{"compound": "P21/c HfO2(10-1) on P-3m1 CaMg2As2(10-11)", "method": "r²SCAN+rVV10", "work of separation [J/m²]": 1.34, "shortest distance across [Å]": 1.89, "interface dipole [eV]": 0.47}
{"compound": "IrCuAl4", "space_group": "R-3m", "method": "MACE-MPA-0 (machine-learned potential)", "shear modulus (Hill average) [GPa]": 42.54, "Young's modulus (Hill average) [GPa]": 112.7, "elastic constant C11 [GPa]": 164.7, "elastic constant C12 [GPa]": 75.09, "elastic constant C13 [GPa]": 73.55, "elastic constant C33 [GPa]": 188.3}
{"compound": "GeSSe", "space_group": "P2_1/c", "method": "rVV10", "formation energy [eV per atom]": -0.30}
{"compound": "beta1-AlCu3", "system": "Au atom occupying an Al lattice site, on 1 of 8 sublattice sites", "method": "r²SCAN+rVV10", "density of states within about 0.4 eV of the Fermi level [states/eV per atom]": 0.258}